Formula, System, Method, Lowest optical phonon at the zone centre (negative if imaginary) [cm⁻¹]
SrSi2-type barium silicide, (001) plane strained biaxially by +2.4%, r2SCAN, 55.13